First-principles data

Within DFT-r2SCAN, AgCuSbS4 [#74] is found to have a mean Bader atomic volume of silver of 21.0 Å³, a mean Bader atomic volume of copper of 11.8 Å³, a mean Bader atomic volume of antimony of 15.8 Å³ and a mean Bader atomic volume of sulfur of 24.1 Å³.
Y3Zn3Ga [#44] was studied in DFT-r2SCAN, where its mean Bader atomic volume of yttrium equals 18.3 Å³, its mean Bader atomic volume of zinc equals 25.1 Å³ and its mean Bader atomic volume of gallium equals 24.2 Å³.